Simulation summary

Bi₂NbO₆ (Pbca, no. 61) by DFT-r2SCAN => unit cell volume (36 atoms) 491.8 Å³
Zn₂AgCu (I4/mmm, no. 139) by DFT-r2SCAN => unit cell volume 224.6 Å³, number of formula units Z 4
Cs2PdI3Br (Amm2) by r2SCAN+rVV10 => unit cell volume (Z = 2) 650.6 Å³
LiOH·H2O (Pma2) by rev-vdW-DF2 => unit cell volume (12 atoms) 86.40 Å³, volume per atom 7.200 Å³
BeZnTe₂ (P4̄m2, no. 115) by r2SCAN+rVV10 => unit cell volume 100.7 Å³, number of atoms in the cell 4
ζ′-SnAu₅ by DFT-HSE06 => unit cell volume (hexagonal axes, Z = 3) 331.3 Å³
Nb3IrRu2 (P4/mmm) by MS0 => unit cell volume 94.29 Å³, number of formula units Z 1
Sn₂Cd₂La₃ (Immm, no. 71) by MACE-MPA-0 (machine-learned potential) => unit cell volume 435.6 Å³, number of atoms in the cell 14